* GeSeS (space group Pc): r²SCAN+D4 bulk modulus 15 GPa
* AlAsS₄ (space group I222): r²SCAN+rVV10 bulk modulus 16 GPa
* dolomite-type SrMg(CO₃)₂: r²SCAN bulk modulus 90 GPa
* AgUVO₆ (space group P2₁/c): r²SCAN bulk modulus 44 GPa
* YbPtSi (space group Pnma): r²SCAN bulk modulus 126 GPa
* NaCdBi (space group F-43m): MACE-MPA-0 (machine-learned potential) bulk modulus 26 GPa
* Sr₂In₂O₅ (space group C2/m): r²SCAN bulk modulus 126 GPa
* Al₄AsSb₃ (space group P3m1): LDA bulk modulus 60 GPa
* La2YCu2 (space group P4/mbm): r²SCAN bulk modulus 50 GPa
* Sc₆Fe₂Au (space group Immm): r²SCAN bulk modulus 75 GPa
* Mn2Ni3Au3 (space group Pmmm): MACE-MPA-0 (machine-learned potential) bulk modulus 150 GPa
* Ba₆SiGeO₂ (space group P4/mmm): HSE06 bulk modulus 42 GPa
* Ta₂MoZn (space group P4/mmm): PBEsol bulk modulus 204 GPa
* GaAlP₂ (space group P2/m): PET-OMAD-S (machine-learned potential) bulk modulus 74 GPa
* La2Ir3AgAs4 (space group P-4m2): r²SCAN bulk modulus 140 GPa
* HfZr4Zn3 (space group P4/mmm): PBEsol bulk modulus 111 GPa